First-principles data

With r2SCAN, we obtain for ZrZnAl [P-6m2] a B0 of 117 GPa.
Calculations on Cs2AgAuCl6 [I4/mmm] with r²SCAN+rVV10 and r²SCAN yield an average energy of the polar longitudinal-optic modes of 13 meV.
Calculations on Ag2PuF6 [Immm] with r²SCAN+U yield a formation energy relative to the convex hull of 16 meV atom⁻¹ and a density of 7.05 g/cm³.
Calculations on Na3CeY2S6 [C2/m] with r2SCAN yield a conduction-band effective mass of 0.83 m_0.
With r2SCAN, we obtain for the 119Sn Mössbauer spectrum of K2USnO6 [Fm-3m] a chemical isomer shift of tin relative to SnO2 or CaSnO3 of 0.12 mm/s and a QS(Sn) of 0.00 mm/s.
With r2SCAN, we obtain for Mg3Rh2CuIn3 [P-62m] an interband ε2 at 0.5 eV of 121, an interband ε2 at 0.75 eV of 60, an interband ε2 at 1 eV of 41, an interband ε2 at 1.25 eV of 32, an interband ε2 at 1.5 eV of 25 and an interband ε2 at 2 eV of 14.
Calculations on non-crystalline In0.16Ge0.46Se0.38 with r²SCAN with HSE06's shift (remark: a learned potential made the glass) yield a refractive index at a wavelength of 1550 nm of 4.232.
Calculations on Sc3Ta2WC6 [C2/m] with r2SCAN yield an average Bader charge of Sc of 1.72 e, an average Bader charge of Ta of 2.10 e, an average Bader charge of W of 1.86 e and an average Bader charge of C of -1.87 e.
With r²SCAN+rVV10, we obtain for C30H22Co2N4O10 [P-1] a Pugh's ratio B/G of 2.35, a speed of longitudinal sound waves of 4.17 km/s, a vt of 2.17 km/s, an average sound velocity of 2.43 km/s, a Debye temperature (ΘD) of 342 K and a κph,min of 1.1 W/m·K.
With derived from G0W0 from HSE06, we obtain for Mg2SeS [P-4m2] a G0W0 correction to the HSE06 band gap of 1.22 eV.
With HSE06 + SOC, we obtain for electrons in InAlO2 [R-3m] a maximum PF/τ at 300 K of 29 ×10¹⁰ W/(m K² s), a maximum PF/τ at 600 K of 70 ×10¹⁰ W/(m K² s) and a maximum PF/τ at 900 K of 130 ×10¹⁰ W/(m K² s).
With r2SCAN, we obtain for SrYbZn2O2S2 [P3m1] a fraction of incident sunlight absorbed by an opaque specimen of 84 %, a VLT (10 nm film) of 82 %, a width of the hyperbolic region of 0.00 eV and an average interband dielectric loss factor ε″ over the 800–2500 nm band of 1.6.
With r²SCAN + SOC, we obtain for LuPaO4 [P4/mmm] a valence-band spin-splitting energy of 0.00 meV, a valence-band spin-splitting coefficient α of 0.00 eV Å, a conduction-band spin splitting Δc of 0.00 meV and a SOC-induced spin-splitting parameter α (conduction band) of 0.00 eV Å.
With r²SCAN+U shifted to the HSE06 gap, we obtain for CeMoBO6 [P2_1/c] an optical absorption edge at 1 μm⁻¹ (direct transitions only) of 3.08 eV, a calculated E_onset − Eg of 0.03 eV, an optical absorption edge at 10 μm⁻¹ (direct transitions only) of 5.96 eV, a direct absorption coefficient at 589 nm of 0.00 per μm and a photovoltaic efficiency limit of a 0.5 μm film from direct optical transitions of 3.1 %.
With PBEsol, we obtain for RbAgAsCl6 [C2] (on the lattice of KAgAsCl6) (remark: without LO-TO splitting) a highest-frequency Γ mode without LO–TO splitting of 289 cm⁻¹.
Calculations on CrPdPt6 [P4/mmm] with r2SCAN yield an electronic density of states at the Fermi level N(EF) of 1.25 per eV per atom.
With r2SCAN, we obtain for La2Au2Sn [Immm] a number of electrons in occupied 5s states per Sn atom of 1.5, a Sn 5s-band center vs. EF (occupied states) of -7.36 eV, a number of electrons in occupied 5p states per Sn atom of 3.0 and a Sn 5p-band center vs. EF (occupied states) of -2.34 eV.
With r2SCAN, we obtain for YMgAg [P-62m] a superconducting energy gap of 0.040 meV, a London magnetic penetration depth of 61 nm, a coherence length ξ of 1500 nm, an electronic heat capacity coefficient renormalised by electron-phonon coupling of 8.1 mJ/(K² mol of formula units), a spin-summed density of states at the Fermi energy of 0.81 per eV per atom and an ωp of 3.8 eV.
Calculations on Hf2RuGa3 [P63/mmc] with r2SCAN yield a DOS at EF with SOC of 0.61 per eV per atom.
Calculations on WMoTe2S2 [P-6m2] with r²SCAN+rVV10 yield a lightness (L*) of 69, an a* of 2, a b* of -1 and a CIELAB chroma C* of 2.
Calculations on MnNi2Cu [P4/mmm] with r2SCAN yield a formation energy from the elements of -0.13 eV per atom.
Calculations on chalcopyrite CdSnAs2 [I-42d] with r²SCAN+rVV10 yield an As 4s-band center vs. EF (occupied states) of -10.85 eV, a number of electrons in occupied 4p states per As atom of 4.0 and an As 4p-band center vs. EF (occupied states) of -2.65 eV.
With PBEsol+DMFT, we obtain for Ti2NbGe2Si4 [C222] a calculated energy band gap of 0.00 eV.
With r2SCAN, we obtain for MnFeAlSi [Pmmm] a formation energy from the elements of -0.28 eV per atom.